DFT results

Sr4CdS5 (I4/mmm, tetragonal) by r²SCAN => density 3.935 g/cc, mean nearest-neighbor separation 2.876 angstrom, lattice parameter along the a axis 4.223 angstrom, cell length c 29.50 angstrom, mean distance d_avg of the 6 nearest atoms from the Cd site 2.916 angstrom
TmZnIn (P63/mmc, hexagonal) by PBEsol => density 8.838 g/cc, mean nearest-neighbor separation 2.867 angstrom, lattice parameter along the a axis 4.671 angstrom, cell length c 6.944 angstrom, mean distance d_avg of the 3 nearest atoms from the In site 2.697 angstrom
amorphous Si90Sc10 oxide by a learned potential => density 2.290 g/cc, total atom concentration 66.718 atoms/nm³, average cation coordination number 4.105
ordered TaTe1.5S0.5 (P-3m1, trigonal) by r2SCAN+rVV10 => density 8.40 g/cc, formation energy with respect to competing phases 71 meV atom⁻¹, cohesive energy 5.11 eV/atom, total density of states (TDOS) at E_F 0.42 per eV per atom
ordered Sr0.375Ca0.625MnO3 (Pmc21, orthorhombic) by r2SCAN+U => density 5.06 g/cc, formation energy with respect to competing phases 29 meV atom⁻¹
Zr2GeO2S (P4/nmm, tetragonal) by r²SCAN => density 5.99 g/cc, formation energy with respect to competing phases 176 meV atom⁻¹, cohesive energy 6.33 eV/atom, total density of states (TDOS) at E_F 0.38 per eV per atom
Fe7Ni3 (P4/mmm, tetragonal) by r²SCAN => density 8.21 g/cc, formation energy with respect to competing phases 36 meV atom⁻¹, cohesive energy 4.70 eV/atom, total density of states (TDOS) at E_F 0.71 per eV per atom
Au2WSiTe5 (P1, triclinic) by r2SCAN+rVV10 => density 8.58 g/cc, formation energy with respect to competing phases 147 meV atom⁻¹, cohesive energy 3.68 eV/atom, total density of states (TDOS) at E_F 0.33 per eV per atom
BaC2 (Cmmm, orthorhombic) by r²SCAN => density 4.56 g/cc, formation energy with respect to competing phases 142 meV atom⁻¹, cohesive energy 5.75 eV/atom [experimental value: BaC2 (tetragonal, I4/mmm): density 3.895 g/cm³ (X-ray)]
V4CN3 (Cmm2, orthorhombic) by r²SCAN => density 6.189 g/cc, mean nearest-neighbor separation 2.059 angstrom, lattice parameter along the a axis 5.268 angstrom, lattice parameter b 5.507 angstrom, cell length c 4.768 angstrom, mean distance d_avg of the 6 nearest atoms from the V site 2.064 angstrom
KN5 (Cmcm, orthorhombic) by r²SCAN => density 1.90 g/cc, formation energy with respect to competing phases 163 meV atom⁻¹, cohesive energy 4.10 eV/atom [experimental value: KN5 (phase not stated): density 2.002 g/cm³ (single crystal, 150 K, X-ray diffraction)]
amorphous germanium-antimony-tellurium (13 at.% Ge, 54 at.% Sb and 33 at.% Te) by r2SCAN+rVV10 (remark: a learned potential made the glass) => density 5.942 g/cc, E 29.425 GPa, average number of nearest neighbors per atom 2.950, mean bond length 2.837 angstrom, energy of formation from the elements 0.071 eV/atom
Hf5TiC5 (C2/m) by r²SCAN => density 11.46 g/cc, formation energy with respect to competing phases 94 meV atom⁻¹, cohesive energy 7.72 eV/atom, total density of states (TDOS) at E_F 0.29 per eV per atom
La3CuO5 (P21/m, monoclinic) by r²SCAN => density 5.94 g/cc, formation energy with respect to competing phases 28 meV atom⁻¹, cohesive energy 6.46 eV/atom
CaMnBeP2 (P4/nmm) by r²SCAN => density 3.22 g/cc, formation energy with respect to competing phases 101 meV atom⁻¹, cohesive energy 4.00 eV/atom
Nd3Ni2Ge2 (Pbcm, orthorhombic) by r²SCAN => density 7.84 g/cc, formation energy with respect to competing phases 59 meV atom⁻¹, total density of states (TDOS) at E_F 0.61 per eV per atom
Na6Mg(SO4)4 (P1, triclinic) by r2SCAN+rVV10 => density 2.75 g/cc, cohesive energy 4.47 eV/atom [experimental value: Na6Mg(SO4)4 (vanthoffite, P21/c): density 2.673 g/cm³ (X-ray density)]
stannite Cu2CdSiTe4 (I-42m) by r²SCAN => density 5.768 g/cc, mean nearest-neighbor separation 2.595 angstrom, lattice parameter along the a axis 6.147 angstrom, cell length c 11.86 angstrom, mean distance d_avg of the 4 nearest atoms from the Cd site 2.841 angstrom [experimental value: density 5.8811 g/cm³ (tetragonal, calculated from X-ray cell), a = 6.073 Å (tetragonal)]
Ga2Ge (Cmce, orthorhombic) by r²SCAN => density 5.91 g/cc, formation energy with respect to competing phases 127 meV atom⁻¹, cohesive energy 3.06 eV/atom, total density of states (TDOS) at E_F 0.24 per eV per atom
a-Zn23.5Si9.1Sn8.6O58.8 by r2SCAN+rVV10 (remark: a learned potential made the glass) => density 5.10 g/cc
ScMg3Al4B16 (P6/mmm, hexagonal) by r²SCAN => density 3.08 g/cc, formation energy with respect to competing phases 11 meV atom⁻¹, cohesive energy 5.36 eV/atom, total density of states (TDOS) at E_F 0.08 per eV per atom
BaCa2Zn (P4/mmm, tetragonal) by r²SCAN => density 3.129 g/cc, mean nearest-neighbor separation 3.360 angstrom, lattice parameter along the a axis 3.807 angstrom, cell length c 10.36 angstrom, mean distance d_avg of the 8 nearest atoms from the Zn site 3.211 angstrom
Re3S4Te2 (P3m1, trigonal) by r2SCAN+D3(BJ) => density 8.376 g/cc, mean nearest-neighbor separation 2.494 angstrom, lattice parameter along the a axis 3.321 angstrom, cell length c 19.55 angstrom, mean distance d_avg of the 6 nearest atoms from the Re site 2.495 angstrom
Tl4SI2 (Pbam, orthorhombic) by r2SCAN+rVV10 => density 7.12 g/cc, formation energy with respect to competing phases 65 meV atom⁻¹, cohesive energy 2.74 eV/atom